In7Zn2 (No. 162)
functional: GGA-PBEsol
remark: doubtful
density of states within about 0.2 eV of the Fermi level: 0.346 states/eV per atom

BaSrFe2O6 (No. 123)
functional: r²SCAN
density of states within about 0.2 eV of the Fermi level: 0.154 states/eV per atom
largest spin moment on one atom: 3.375 μB

Hf3ZrCN2 (No. 107), on the lattice of Hf3NbCN2
functional: r²SCAN
density of states within about 0.2 eV of the Fermi level: 0.462 states/eV per atom

CaIrFeGe2 (No. 119), (100) surface plane, 6.1 Å film
functional: GGA-PBEsol
density of states within about 0.2 eV of the Fermi level: 0.680 states/eV per atom
spin polarisation near the Fermi level: -29.53 %
largest spin moment on one atom: 2.270 μB

Sc2PSe (No. 59), +0.75% biaxial strain in the (001) plane
functional: GGA-PBEsol
density of states within about 0.2 eV of the Fermi level: 0.335 states/eV per atom
energy relative to the unstrained cell: 1.349 meV/atom
mean in-plane stress, positive in tension: 1.461 GPa

Au4Zn (R-3m), (10-11) surface, 10.0 Å film
functional: r2SCAN+D4
density of states within about 0.2 eV of the Fermi level: 0.292 states/eV per atom

Mg5NiIn (No. 123), -0.75% biaxial strain in the (001) plane
functional: GGA-PBEsol
density of states within about 0.2 eV of the Fermi level: 0.399 states/eV per atom
mean in-plane stress, positive in tension: -0.301 GPa

Heusler ScCu2Ga (Fm-3m), (110) surface, 6.5 Å film
functional: HISS
density of states within about 0.2 eV of the Fermi level: 0.317 states/eV per atom